First-principles data

Q: What does r²SCAN give for Au2GaAl3 (P-4m2)?
A: The C11 is 172 GPa, the C12 is 73.1 GPa, the C13 is 98.1 GPa, the C33 is 151 GPa, the C44 is 48.1 GPa and the C66 is 25.1 GPa.

Q: What does r2SCAN+rVV10 give for BiSeCl (Pnma)?
A: The C11 is 24.3 GPa, the C12 is 26.4 GPa, the C13 is 18.7 GPa, the C22 is 75.9 GPa, the C23 is 17.9 GPa and the C33 is 50.0 GPa.

Task: estimate the r2SCAN+U result for ZnInVF6 (C2).
Answer: C11 75.7 GPa, C12 46.1 GPa, C13 25.3 GPa, C22 75.5 GPa, C23 25.2 GPa and C33 36.6 GPa

Task: estimate the r²SCAN result for ScRhAl (Imma).
Answer: C44 60.7 GPa, C55 76.3 GPa and C66 55.8 GPa

Q: What does r²SCAN give for Sr(NO2)2·H2O (P21)?
A: The C11 is 67.3 GPa, the C12 is 31.3 GPa, the C13 is 19.9 GPa, the C22 is 49.6 GPa, the C23 is 25.3 GPa and the C33 is 57.0 GPa.

Task: estimate the r²SCAN result for Ba3SrSn4O12 (Pmmm).
Answer: C11 290 GPa, C12 93.3 GPa, C13 93.5 GPa, C22 297 GPa, C23 93.6 GPa and C33 296 GPa

Task: estimate the r2SCAN+rVV10 result for K3Nd(C2O4)3·3H2O (P-1).
Answer: C24 1.6 GPa, C25 5.7 GPa, C26 4.7 GPa, C34 3.5 GPa, C35 7.0 GPa and C36 2.2 GPa

Task: estimate the r²SCAN result for Y3ZrAg2 (P4/mmm).
Answer: C11 98.9 GPa, C12 47.0 GPa, C13 49.1 GPa, C33 97.1 GPa, C44 37.8 GPa and C66 29.3 GPa